Calculated properties

Task: estimate the HSE06 hybrid DFT result for Cs3Li3Sb2 [R-3m].
Answer: lowest Γ-point phonon frequency excluding acoustic modes (imaginary reported as negative) 30.11 1/cm

Task: estimate the r2SCAN+rVV10 result for a Nb(110)/Rh(111) junction, fit 3.
Answer: interfacial work of separation 5.64 J/m^2, minimum atom–atom distance between film and substrate 2.43 Å and Φ(Nb) − Φ(Rh) -0.481 eV